{"compound": "a-Se36Si35Ge29", "method": "r2SCAN+rVV10", "remark": "a learned potential made the glass", "harmonic specific heat at 100 K [J g⁻¹ K⁻¹]": 0.228, "harmonic specific heat at 150 K [J g⁻¹ K⁻¹]": 0.293, "harmonic specific heat at 200 K [J g⁻¹ K⁻¹]": 0.334, "harmonic specific heat at 250 K [J g⁻¹ K⁻¹]": 0.359, "harmonic specific heat at 300 K [J g⁻¹ K⁻¹]": 0.375, "harmonic specific heat at 400 K [J g⁻¹ K⁻¹]": 0.393}